PET-OMat-S (machine-learned potential) gives TaTiW2 (No. 123) an energy difference ΔE with respect to the Fm-3m ordered configuration of 9.577 meV/atom.

r2SCANh gives CdHfF6 (No. 123) (P4/mmm order with 33% unlike pairs) (remark: doubtful: it includes the strain energy of another functional's geometry) an energy difference ΔE with respect to the Fm-3m ordered configuration of 268.2 meV/atom.